crystal	space group	method	result
Ba6Se3SCl2	C2/m	r²SCAN+rVV10	average Bader volume of Ba 29.2 Å³; average Bader volume of Se 41.4 Å³; average Bader volume of S 37.7 Å³; average Bader volume of Cl 33.5 Å³
NiPtF6	R-3	r²SCAN+U	average Bader volume of Ni 8.6 Å³; average Bader volume of Pt 12.1 Å³; average Bader volume of F 12.5 Å³
Sc5Zr3	Pmm2	r2SCAN	average Bader volume of Sc 19.8 Å³; average Bader volume of Zr 30.4 Å³
schreibersite (Fe2NiP)	-	r2SCAN	average Bader volume of Fe 10.3 Å³; average Bader volume of Ni 10.7 Å³; average Bader volume of P 13.3 Å³
PdCu9Au2	P4/mmm	r2SCAN	average Bader volume of Pd 15.7 Å³; average Bader volume of Cu 11.3 Å³; average Bader volume of Au 18.0 Å³
elpasolite Rb2KScF6	Fm-3m	r2SCAN	average Bader volume of Rb 27.8 Å³; average Bader volume of K 17.4 Å³; average Bader volume of Sc 7.9 Å³; average Bader volume of F 17.1 Å³
Ca2PtCu	Amm2	r2SCAN	average Bader volume of Ca 14.9 Å³; average Bader volume of Pt 35.7 Å³; average Bader volume of Cu 26.8 Å³
EuTa2O6	Pnma	r2SCAN	average Bader volume of Eu 17.1 Å³; average Bader volume of Ta 9.2 Å³; average Bader volume of O 13.5 Å³
Bi2WO4(TeO3)2	C2/c	r²SCAN+rVV10	average Bader volume of Bi 17.5 Å³; average Bader volume of W 9.1 Å³; average Bader volume of Te 17.0 Å³; average Bader volume of O 13.5 Å³
LaBi2	Cmmm	r²SCAN+rVV10	average Bader volume of La 24.5 Å³; average Bader volume of Bi 35.5 Å³
Bi2SbAs	R3m	r²SCAN+rVV10	average Bader volume of Bi 31.8 Å³; average Bader volume of Sb 36.1 Å³; average Bader volume of As 28.1 Å³
RbCoOSe	P21	r²SCAN+rVV10	average Bader volume of Rb 28.8 Å³; average Bader volume of Co 11.3 Å³; average Bader volume of O 12.6 Å³; average Bader volume of Se 41.6 Å³
CaZn2Al4	Cmmm	r2SCAN	average Bader volume of Ca 14.4 Å³; average Bader volume of Zn 23.9 Å³; average Bader volume of Al 16.4 Å³
Ti6AuIn	Pm-3	r2SCAN	average Bader volume of Ti 13.7 Å³; average Bader volume of Au 28.5 Å³; average Bader volume of In 26.6 Å³
Sc3HfPt4	Pmmm	r2SCAN	average Bader volume of Sc 10.2 Å³; average Bader volume of Hf 12.5 Å³; average Bader volume of Pt 25.1 Å³
AlSCl	C2/m	r²SCAN+rVV10	average Bader volume of Al 5.0 Å³; average Bader volume of S 33.2 Å³; average Bader volume of Cl 32.8 Å³